DFT results

compound, symmetry, functional, result
WTl2NaF6, No. 12, r2SCAN+U, magnetic moment per formula unit 3.0 μB
TiCrF5, No. 12, DFT-PBE, total spin moment per formula unit 0.00 μB